[HSE06] C7H8IN [P2_12_12_1]: theoretical bandgap = 4.2 eV